Simulation summary

compound & symmetry & functional & result \\
\hline
Zr3Fe2Si3 & Cmcm & r²SCAN & volume of the unit cell (Z = 4) 511.7 Å³ \\
Dy₃LuO₆ & Ia-3, #206 & r²SCAN & volume of the unit cell 1170 Å³; number of atoms in the cell 80 \\